Computed values

At the PET-OMat-S (machine-learned potential) level, IrPt4Ag3 (space group P3m1) shows an elastic constant C44 of 27.26 GPa, a Poisson's ratio (Hill average) of 0.381, a longitudinal speed of sound in a polycrystal of 3.724 km/s, a transverse speed of sound in a polycrystal of 1.631 km/s and an elastic Debye temperature of 217.1 K.
According to SevenNet-l3i5 (machine-learned potential), tetragonal Ba$_2$AgSbO$_6$ (space group I4/m) has an elastic constant C44 of 19.60 GPa, a Poisson's ratio (Hill average) of 0.353, a longitudinal speed of sound in a polycrystal of 4.487 km/s, a transverse speed of sound in a polycrystal of 2.139 km/s and an elastic Debye temperature of 288.0 K.
According to SevenNet-0 (machine-learned potential), trigonal CsTlTe (space group P3m1) (remark: doubtful: it relaxed to a cell whose proportions differ from the given one's by over 8%) has an elastic constant C44 of 6.84 GPa, a Poisson's ratio (Hill average) of 0.379, a longitudinal speed of sound in a polycrystal of 1.762 km/s, a transverse speed of sound in a polycrystal of 0.779 km/s and an elastic Debye temperature of 73.02 K.
According to PET-MAD-S 1.6 (machine-learned potential), tetragonal InSc$_2$Hf (space group P4/mmm) (remark: doubtful: it relaxed to a cell whose proportions differ from the given one's by over 8%) has an elastic constant C44 of 64.34 GPa, a Poisson's ratio (Hill average) of 0.243, a longitudinal speed of sound in a polycrystal of 4.060 km/s, a transverse speed of sound in a polycrystal of 2.364 km/s and an elastic Debye temperature of 275.6 K.
According to PET-OMat-S (machine-learned potential), rhombohedral Mn$_{12}$Si$_5$ (space group R32) has an elastic constant C44 of 72.84 GPa, a Poisson's ratio (Hill average) of 0.309, a longitudinal speed of sound in a polycrystal of 6.173 km/s, a transverse speed of sound in a polycrystal of 3.247 km/s and an elastic Debye temperature of 476.8 K.
According to MACE-MPA-0 (machine-learned potential), tetragonal Y$_4$Co$_3$Pt (space group P4/mmm) has an elastic constant C44 of 38.72 GPa, a Poisson's ratio (Hill average) of 0.304, a longitudinal speed of sound in a polycrystal of 4.430 km/s, a transverse speed of sound in a polycrystal of 2.352 km/s and an elastic Debye temperature of 290.1 K.
According to MACE-MPA-0 (machine-learned potential), rhombohedral Na$_2$ZrSeO$_6$ (space group R-3) (using the Na$_2$ZrTeO$_6$ cell parameters) has an elastic constant C44 of 47.88 GPa, a Poisson's ratio (Hill average) of 0.258, a longitudinal speed of sound in a polycrystal of 6.192 km/s, a transverse speed of sound in a polycrystal of 3.536 km/s and an elastic Debye temperature of 503.7 K.
At the DFT-PBEsol level, Ag3Al5 (space group P-6m2) shows an elastic constant C44 of 25.04 GPa, a Poisson's ratio (Hill average) of 0.328, a longitudinal speed of sound in a polycrystal of 5.010 km/s, a transverse speed of sound in a polycrystal of 2.536 km/s and an elastic Debye temperature of 333.8 K.
According to DFT-r2SCAN, trigonal InGaAsSb (space group P3m1) has an elastic constant C44 of 23.93 GPa, a Poisson's ratio (Hill average) of 0.265, a longitudinal speed of sound in a polycrystal of 4.181 km/s, a transverse speed of sound in a polycrystal of 2.363 km/s and an elastic Debye temperature of 255.7 K.
At the PET-MAD-S 1.6 (machine-learned potential) level, tetragonal LaPtAuZn$_2$ (space group P4/nmm) (remark: doubtful: it relaxed to a cell whose proportions differ from the given one's by over 8%) shows an elastic constant C44 of 24.02 GPa, a Poisson's ratio (Hill average) of 0.429, a longitudinal speed of sound in a polycrystal of 3.355 km/s, a transverse speed of sound in a polycrystal of 1.181 km/s and an elastic Debye temperature of 147.7 K.
At the Stillinger-Weber (force field) level, rhombohedral Hg$_2$Zn$_3$S$_2$Se$_3$ (space group R3m) shows an elastic constant C44 of 24.37 GPa, a Poisson's ratio (Hill average) of 0.327, a longitudinal speed of sound in a polycrystal of 4.053 km/s, a transverse speed of sound in a polycrystal of 2.055 km/s and an elastic Debye temperature of 238.9 K.
At the PET-MAD-S 1.6+D3(BJ) (machine-learned potential) level, tetragonal calcium indium sulfide (space group I422) shows an elastic constant C44 of 13.00 GPa, a highest zone-centre vibration of the computed cell of 362.1 cm⁻¹, a Poisson's ratio (Hill average) of 0.317, a longitudinal speed of sound in a polycrystal of 3.935 km/s, a transverse speed of sound in a polycrystal of 2.038 km/s and an elastic Debye temperature of 235.4 K.
At the MACE-MPA-0 (machine-learned potential) level, tetragonal ordered In$_{2.5}$Ga$_{0.5}$S$_4$ (space group I-4) shows an elastic constant C44 of 13.34 GPa, a Poisson's ratio (Hill average) of 0.338, a longitudinal speed of sound in a polycrystal of 3.771 km/s, a transverse speed of sound in a polycrystal of 1.866 km/s and an elastic Debye temperature of 214.1 K.
According to PET-OMat-S (machine-learned potential), tetragonal Cu$_8$Ga (space group I4/mmm) has an elastic constant C44 of 68.49 GPa, a Poisson's ratio (Hill average) of 0.348, a longitudinal speed of sound in a polycrystal of 4.707 km/s, a transverse speed of sound in a polycrystal of 2.270 km/s and an elastic Debye temperature of 330.5 K.
At the PET-OMat-S (machine-learned potential) level, Ni3AuAl2 (space group P6/mmm) shows an elastic constant C44 of 48.64 GPa, a Poisson's ratio (Hill average) of 0.317, a longitudinal speed of sound in a polycrystal of 4.973 km/s, a transverse speed of sound in a polycrystal of 2.575 km/s and an elastic Debye temperature of 349.6 K.
According to GFN1-xTB (tight binding), trigonal InAl$_3$P$_3$As (space group P3m1) has an elastic constant C44 of 23.40 GPa, a Poisson's ratio (Hill average) of 0.317, a Vickers hardness (empirical estimate) of 4.308 GPa, a longitudinal speed of sound in a polycrystal of 5.653 km/s, a transverse speed of sound in a polycrystal of 2.927 km/s and an elastic Debye temperature of 344.7 K.
According to optPBE-vdW, cubic MgHfCuZn (space group F-43m) has an elastic constant C44 of 67.53 GPa, a Drude plasma energy (mean over directions) of 5.290 eV, a resistivity times mean free path, ρλ (mean over directions) of 11.59 10⁻¹⁶ Ω m², a Poisson's ratio (Hill average) of 0.284, a longitudinal speed of sound in a polycrystal of 4.402 km/s and a transverse speed of sound in a polycrystal of 2.417 km/s.
According to PET-OMat-S (machine-learned potential), W4RuRhAl6 (space group P-3m1) has an elastic constant C44 of 110.3 GPa, a Poisson's ratio (Hill average) of 0.247, a longitudinal speed of sound in a polycrystal of 5.718 km/s, a transverse speed of sound in a polycrystal of 3.314 km/s and an elastic Debye temperature of 448.0 K.
At the PET-OMat-S (machine-learned potential) level, trigonal CaZrTeO$_6$ (space group P312) shows an elastic constant C44 of 34.00 GPa, a Poisson's ratio (Hill average) of 0.293, a longitudinal speed of sound in a polycrystal of 5.670 km/s, a transverse speed of sound in a polycrystal of 3.066 km/s and an elastic Debye temperature of 421.0 K.
According to PET-OMat-S (machine-learned potential), TaPdHg2 (space group P4/mmm) has an elastic constant C44 of 59.60 GPa, a Poisson's ratio (Hill average) of 0.383, a longitudinal speed of sound in a polycrystal of 3.358 km/s, a transverse speed of sound in a polycrystal of 1.462 km/s and an elastic Debye temperature of 184.4 K.
According to SevenNet-0 (machine-learned potential), NbRh2Co (space group P4/mmm) has an elastic constant C44 of 66.65 GPa, a Poisson's ratio (Hill average) of 0.385, a longitudinal speed of sound in a polycrystal of 5.649 km/s, a transverse speed of sound in a polycrystal of 2.445 km/s and an elastic Debye temperature of 340.4 K.
At the MACE-MPA-0 (machine-learned potential) level, tetragonal Pt$_2$PdCu$_3$ (space group P4/mmm) shows an elastic constant C44 of 96.45 GPa, a Poisson's ratio (Hill average) of 0.346, a longitudinal speed of sound in a polycrystal of 4.085 km/s, a transverse speed of sound in a polycrystal of 1.981 km/s and an elastic Debye temperature of 276.1 K.
At the PET-OMAD-S (machine-learned potential) level, rhombohedral In$_4$BP$_2$As$_3$ (space group R3m) shows an elastic constant C44 of 24.63 GPa, a Poisson's ratio (Hill average) of 0.321, a Vickers hardness (empirical estimate) of 3.936 GPa, a longitudinal speed of sound in a polycrystal of 4.360 km/s, a transverse speed of sound in a polycrystal of 2.239 km/s and an elastic Debye temperature of 258.2 K.
According to MACE-MPA-0 (machine-learned potential), PtNi2Al (space group I-4m2) has an elastic constant C44 of 98.33 GPa, a Poisson's ratio (Hill average) of 0.341, a longitudinal speed of sound in a polycrystal of 5.084 km/s, a transverse speed of sound in a polycrystal of 2.498 km/s and an elastic Debye temperature of 358.7 K.